{"formula": "YAuIn", "sg": "P-62m", "xc": "DFT (r2SCAN)", "bulk modulus [GPa]": 93}
{"formula": "Y2CuGe2O8", "sg": "Cm", "xc": "DFT (r2SCAN)", "bulk modulus [GPa]": 106}
{"formula": "BaCaBiTaO6", "sg": "R3", "xc": "DFT-PBEsol", "bulk modulus [GPa]": 118}
{"formula": "InSn2Br5", "sg": "I4/mcm", "xc": "r2SCAN+rVV10", "bulk modulus [GPa]": 19}
{"formula": "Ag3PdSc3O8", "sg": "C2/m", "xc": "DFT (r2SCAN)", "bulk modulus [GPa]": 104}
{"formula": "Pt3Se4", "sg": "C2/m", "xc": "r2SCAN+D4", "bulk modulus [GPa]": 56}
{"formula": "MgNbO3", "sg": "R-3", "xc": "DFT (r2SCAN)", "bulk modulus [GPa]": 176}
{"formula": "Pd4Zn3Si", "sg": "I4/mmm", "xc": "DFT (r2SCAN)", "bulk modulus [GPa]": 165}
{"formula": "Mn3FeCo4", "sg": "P4/mmm", "xc": "DFT (r2SCAN)", "bulk modulus [GPa]": 205}
{"formula": "Mn2FeAl", "sg": "Imm2", "xc": "DFT (r2SCAN)", "bulk modulus [GPa]": 105}
{"formula": "V5Al2C3", "sg": "R-3m", "xc": "DFT (r2SCAN)", "bulk modulus [GPa]": 199}
{"formula": "La4Ni3In16", "sg": "P4/mmm", "xc": "DFT (r2SCAN)", "bulk modulus [GPa]": 66}
{"formula": "TiGa3N4", "sg": "Pm-3m", "xc": "DFT-PBEsol", "bulk modulus [GPa]": 226}
{"formula": "TaNb8", "sg": "I4/mmm", "xc": "DFT (r2SCAN)", "bulk modulus [GPa]": 178}
{"formula": "InBi2", "sg": "P6/mmm", "xc": "r2SCAN+rVV10", "bulk modulus [GPa]": 48}
{"formula": "Ga2BiP", "sg": "I-42d", "xc": "DFT (r2SCAN)", "bulk modulus [GPa]": 61}
{"formula": "Hg2Ge2AsP3", "sg": "C2", "xc": "DFT (r2SCAN)", "bulk modulus [GPa]": 71}
{"formula": "CsCa(CO3)F", "sg": "P-62m", "xc": "DFT (r2SCAN)", "bulk modulus [GPa]": 54}
{"formula": "C8H4CuN2O4", "sg": "Pnma", "xc": "r2SCAN+rVV10", "bulk modulus [GPa]": 34}
{"formula": "La2NiRh3Ga4", "sg": "P-4m2", "xc": "DFT (r2SCAN)", "bulk modulus [GPa]": 116}
{"formula": "Co7Au", "sg": "Fm-3m", "xc": "DFT-PBEsol", "remark": "doubtful: the cell is unstable against strain in DFT", "bulk modulus [GPa]": 234}
{"formula": "Zn4TaNbN6", "sg": "Cm", "xc": "PET-OMat-S (machine-learned potential)", "bulk modulus [GPa]": 135}
{"formula": "TaMnRuAl", "sg": "F-43m", "xc": "DFT (r2SCAN)", "bulk modulus [GPa]": 216}
{"formula": "CrWMoO6", "sg": "P-31c", "xc": "r2SCAN+U", "bulk modulus [GPa]": 197}